Calculations on Sr2Pd3Si in R-3m with r2SCAN meta-GGA yield an electrons per atom (filled shells, Pd 4d) of 9.5, a band centre from the Fermi level (filled shells, Pd 4d) of -3.37 eV, an electrons per atom (filled shells, Si 3p) of 3.4 and a band centre from the Fermi level (filled shells, Si 3p) of -3.03 eV.
With r²SCAN+rVV10, we obtain for SrCaBiI in R-3m an electrons per atom (filled shells, Bi 6s) of 1.8, a band centre from the valence band top (filled shells, Bi 6s) of -9.23 eV, an electrons per atom (filled shells, Bi 6p) of 5.0, a band centre from the valence band top (filled shells, Bi 6p) of -0.55 eV, an electrons per atom (filled shells, I 5p) of 5.7 and a band centre from the valence band top (filled shells, I 5p) of -2.54 eV.
Calculations on CaLaFeMoO6 in Pc with r²SCAN+U yield an electrons per atom (filled shells, Mo 4d) of 3.7, a band centre from the valence band top (filled shells, Mo 4d) of -4.10 eV, an electrons per atom (filled shells, O 2p) of 5.0 and a band centre from the valence band top (filled shells, O 2p) of -3.80 eV.
Calculations on Pb3Zn3PoO6(PO4)2 in P321 with r2SCAN meta-GGA yield an electrons per atom (filled shells, P 3p) of 1.0, a band centre from the valence band top (filled shells, P 3p) of -4.98 eV, an electrons per atom (filled shells, Po 6p) of 1.3, a band centre from the valence band top (filled shells, Po 6p) of -4.60 eV, an electrons per atom (filled shells, O 2p) of 5.1 and a band centre from the valence band top (filled shells, O 2p) of -2.51 eV.